First-principles data

Within r2SCAN+rVV10, Sb₂Te₅ (No. 12) is found to have a calculated lowest direct energy gap with spin–orbit effects of 0.40 eV. Ba2HgAsP (Cmc21) was studied in r2SCAN+rVV10, where its calculated lowest direct energy gap with spin–orbit effects equals 0.39 eV. Within r2SCAN+rVV10, VHgO₃ (No. 2) is found to have a calculated lowest direct energy gap with spin–orbit effects of 2.32 eV. PdTeI₂ (No. 2) was studied in r2SCAN+rVV10, where its calculated lowest direct energy gap with spin–orbit effects equals 0.74 eV. Within r2SCAN meta-GGA, BiLi₂Na (No. 225) is found to have a calculated lowest direct energy gap with spin–orbit effects of 0.57 eV. Within r2SCAN meta-GGA, WZnO₃F₂ (No. 63) is found to have a calculated lowest direct energy gap with spin–orbit effects of 3.98 eV. Within r2SCAN+rVV10, PtC10N2H8Cl2F2 (P-1) is found to have a calculated lowest direct energy gap with spin–orbit effects of 2.44 eV. Within r2SCAN+rVV10, PtK₂Cl₄ (No. 123) is found to have a calculated lowest direct energy gap with spin–orbit effects of 1.84 eV. IrVGe (No. 216) was studied in r2SCAN meta-GGA, where its calculated lowest direct energy gap with spin–orbit effects equals 1.27 eV. KBiTe2O8 (C2/c) was studied in r2SCAN meta-GGA, where its calculated lowest direct energy gap with spin–orbit effects equals 2.72 eV. HgAg₃K₃Cl₈ (No. 166) was studied in r2SCAN+rVV10, where its calculated lowest direct energy gap with spin–orbit effects equals 2.23 eV. Bi₂Pb₅S₈ (No. 164) was studied in r2SCAN+rVV10, where its calculated lowest direct energy gap with spin–orbit effects equals 0.32 eV.